We ran r2SCAN on orthorhombic Li₃AgCl₄ (space group #65) and found that its net moment is 0.00 μB/formula unit.

When tetragonal AgInSnSe₄ (space group #82) is calculated with r2SCAN+rVV10, the magnetic moment is 0.00 μB per formula unit.

When trigonal TiTc₂O₆ (space group #162) is calculated with HSE06, the total magnetic moment is 0.00 μB per formula unit.

When Al8As7P (space group F-43m) is calculated with HSE06, the total magnetic moment per formula unit is 0.00 μB.

We ran HISS on monoclinic GdSbO₄ (space group #13) (remark: another spin order may be lower) and found that its total magnetic moment per formula unit is 7.00 μB.

We ran r2SCAN on V5Ge3B (space group P63/mcm) and found that its net moment is 0.00 μB/formula unit.

We ran r2SCAN on Pd5Au2O8 (space group C2/m) and found that its net magnetic moment is 0.00 μB/formula unit.

When tetragonal Fe₅Co₄Ni (space group #123) is calculated with RPBE (remark: another spin order may be lower), the magnetic moment is 21.47 μB per formula unit.

We ran rSCAN on tetragonal AgMn₂InTe₄ (space group #121) and found that its total magnetic moment is 0.00 μB per formula unit.

When orthorhombic Ba₄Ni₅P₅ (space group #63) is calculated with PBE, the net moment is 0.00 μB/formula unit.

When orthorhombic ZnMnRhO₄ (space group #74) is calculated with r2SCAN, the total spin moment is 0.00 μB/formula unit.

When monoclinic AsSe₂ (space group #14) is calculated with r2SCAN+rVV10, the total magnetization is 0.00 μB per formula unit.

When RhNi7 (space group Fm-3m) is calculated with r2SCAN-L, the net magnetic moment is 5.63 μB per formula unit.

When dolomite-type TmCr(BO₃)₂ is calculated with PBE (remark: 4f moments left out), the total magnetization is 0.00 μB per formula unit.

When LiMgP (space group Pnma) is calculated with LAK, the magnetic moment is 0.00 μB/formula unit.

When orthorhombic AgBiCd₂S₄ (space group #65) is calculated with r2SCAN, the magnetic moment is 0.00 μB per formula unit.